First-principles data

r²SCAN run on Bi2Se3 (P31c), +1% biaxial strain in the (10-10) plane finished: effective mass of electrons = 0.26 m0 [experiment: unstrained Bi2Se3 (trigonal, R-3m): electron mass 0.15 m_e (density-of-states)]
r2SCAN-L run on WAlO4 (No. 12), +3% (100) biaxial strain, out-of-plane dimension fixed (remark: doubtful) finished: effective mass of electrons = 2.34 m0
r²SCAN run on Rb2TeBr5Cl (No. 79) finished: effective mass of electrons = 0.49 m0
r²SCAN run on LiAc2BiO6 (No. 14) finished: effective mass of electrons = 0.82 m0
r²SCAN run on Fe3Se4S2 (Pm) finished: effective mass of electrons = 2.20 m0
HSE run on LiFeBr2I2 (No. 5) (remark: doubtful) finished: effective mass of electrons = 7.55 m0
r2SCAN+rVV10 run on CrTeBr (No. 156) finished: effective mass of electrons = 1.20 m0
r2SCAN+rVV10 run on C16H16N4O6S2 (P-1) finished: effective mass of electrons = 5.30 m0
r2SCAN+rVV10 run on Ba2BrCl3 (P-4m2) finished: effective mass of electrons = 0.96 m0
r2SCAN+U run on Sc2AlCrO6 (No. 146) finished: effective mass of electrons = 37.00 m0
r2SCAN+rVV10 run on Rb2EuI4 (No. 55) finished: effective mass of electrons = 0.53 m0
r2SCAN+rVV10 run on ordered SnI0.5Cl1.5 (No. 12) finished: effective mass of electrons = 0.58 m0